We ran r2SCAN on MoSi2 on Si(111), with segregated Cl and found that its interface energy E_int is 1.55 J/m².